crystal  space group  system  theory  film thickness required to reach an optical density of 3 at 193 nm [nm]  refractive index n of the film at 193 nm  extinction coefficient k of the film at 193 nm
Lu2Ir5InB2  P4/mbm  gap: HSE06  PBEsol, with independent particles  47  2.35  2.21